Computed values

We ran r²SCAN on kalsilite (KAlSiO4) in P6_3 and found that its volume of the conventional unit cell (Z = 2) is 201.5 Å³.
We ran r²SCAN on calcium tetraboride in P4/mbm and found that its conventional cell volume (20 atoms) is 208.8 Å³.
When Ga2AlPAs2 in I-4m2 is calculated with r²SCAN, the unit cell volume is 263.4 Å³ and the number of formula units Z is 2.
When vanadium(V) oxide in Imm2 is calculated with r²SCAN, the cell volume (14 atoms) is 179.2 Å³.
We ran PBEsol on La3Zr2N4 in P-3m1 and found that its conventional cell volume is 151.0 Å³ and its number of atoms in the cell is 9.
We ran r²SCAN on Hf4C3N in Pm-3m and found that its volume of the unit cell is 97.52 Å³ and its number of formula units Z is 1.
When GdCo2Ge2 in I4/mmm is calculated with PBE, the conventional cell volume (10 atoms) is 161.1 Å³.
We ran r²SCAN on ordered TaAs1.5P0.5 in P1 and found that its volume of the unit cell (6 atoms) is 104.8 Å³.
We ran PET-OMAD-S (machine-learned potential) on GeSn2 in P-3m1 and found that its unit-cell volume is 183.8 Å³ and its number of formula units Z is 2.
When ordered Ta0.4Nb0.6P in C2/m is calculated with PBEsol, the unit cell volume (20 atoms) is 317.9 Å³.
We ran HSE06 on Ra2La2O5 in Cmce and found that its conventional cell volume (Z = 4) is 650.5 Å³.
We ran r²SCAN on cubic lead magnesium tungstate and found that its unit-cell volume (40 atoms) is 506.4 Å³.
When Pb3Si3N8 in R3 is calculated with SevenNet-0 (machine-learned potential) (remark: doubtful: it relaxed to a cell whose proportions differ from the given one's by over 8%), the volume of the conventional unit cell (hexagonal axes, Z = 3) is 553.1 Å³ and the volume per atom is 13.17 Å³.
When Y2Pd5Si2 in P4/mmm is calculated with r2SCAN+rVV10, the cell volume V (Z = 1) is 151.8 Å³.
When aluminum nitride is calculated with PBEsol, the cell volume V (4 atoms) is 41.84 Å³.
When MgCu2-type YbNi2 is calculated with r²SCAN, the cell volume V is 350.6 Å³ and the number of atoms in the cell is 24.